We ran AMSET, without screening, in r2SCAN with spin-orbit coupling on pyrite-type CdSe$_{2}$ (temperature: 600, carriers: electrons, doping: 19) and found that its AMSET-calculated electron mobility μ$_{e}$ at 600 K is 11 cm2/V·s, its S (AMSET, n$_{e}$ = 10¹⁹ cm⁻³, T = 600 K) is -469 μV K⁻¹ and its n-type PF_max at 600 K calculated with AMSET is 15.6 μW/(cm K²).
We ran AMSET without the carriers' screening of phonons (r2SCAN's bands fitted to HSE06's, with spin-orbit coupling) on orthorhombic BaIn$_{2}$Te$_{4}$ (Cccm) and found that its AMSET-calculated electron mobility μ$_{e}$ at 600 K is 43 cm2/V·s, its n-type PF_max at 600 K calculated with AMSET is 6.0 μW/(cm K²), its S (AMSET, n$_{e}$ = 10¹⁹ cm⁻³, T = 600 K) is -250 μV K⁻¹, its maximum n-type thermoelectric figure of merit at 600 K for an assumed κ$_{L}$ is 0.25, its AMSET electron mobility along the second-best axis at 600 K is 42 cm2/V·s and its intrinsic electron–polar-phonon scattering rate at 600 K is 128.9 per ps.